Crystal  Symmetry  Theory  Strongest infrared line [cm-1]  Strongest infrared line's intensity [km/mol]  Total infrared intensity [km/mol]  Highest polar longitudinal frequency [cm-1]
elpasolite Cs2NaTbCl6  -  r2SCAN+rVV10 and r2SCAN  262  808  1325  297
3R-MoSeS  R3m, rhombohedral  r2SCAN+rVV10 and r2SCAN  353  41.5  68.8  441
Ba4MgSi2N6  Fddd  r2SCAN  808  2916  13871  885
In(TeO3)F  P2_1/c, monoclinic  r2SCAN+rVV10 and r2SCAN  485  726  3756  734
Ca4NF5  Immm, orthorhombic  r2SCAN  386  845  4166  558
SrCa3Sn2  Pmc2_1, orthorhombic  r2SCAN  111  358  1690  207
BaTe2O6  Cmcm, orthorhombic  r2SCAN  289  1611  7618  800
BaTaVO6  P3, trigonal  r2SCAN  590  4378  9999  832
K2HgSnSe4  I-42m, tetragonal  r2SCAN+rVV10 and r2SCAN  144  377  1148  253
CaTiTeO6  P312, trigonal  r2SCAN  316  2339  8281  747
RhSbO4  I4_1md, tetragonal  r2SCAN  663  1603  3604  772
double perovskite Sr2InOsO6  -  r2SCAN and HSE06  574  1755  9911  739
CoAlW2O8  P-1, triclinic  r2SCAN+U and HSE06  694  1753  13399  900
Cu3NiO(PO4)2  P2_1/c, monoclinic  r2SCAN+U and HSE06  997  1049  10076  1169
BaPd(IO3)4  P1, triclinic  r2SCAN  707  1761  9655  816
BaCoTeO6  C2, monoclinic  r2SCAN+U and HSE06  434  1029  5422  720
CuTi2O2(PO4)2  P2_1/c, monoclinic  r2SCAN and HSE06  684  3518  20331  1231
MnSiN2  Pna2_1, orthorhombic  r2SCAN and HSE06  708  588  4359  1002
scheelite-type LuVO4  I4_1/a, tetragonal  r2SCAN  744  3420  6205  915
Na2CaP4O12  P4/nbm, tetragonal  r2SCAN  958  4097  11923  1354
MnPtF6  R-3, rhombohedral  r2SCAN+U and HSE06  554  970  2005  637
SiP  R-3m, rhombohedral  r2SCAN+rVV10 and r2SCAN  485  365  379  508
Ho2Ru2O7  Fd-3m  PBEsol+U  581  5155  11194  694
MgB12C2  Imma  r2SCAN  970  478  2507  1241